Computed values

[WC] rhombohedral DySi6Y2 [R-3m] (remark: doubtful: the run may have ended in a false, metastable or unconverged electronic or spin state): density of electronic states g(E) within roughly 0.2 eV on either side of the Fermi level = 3.084 states/eV per atom, maximum local spin moment = 0.000 μ_B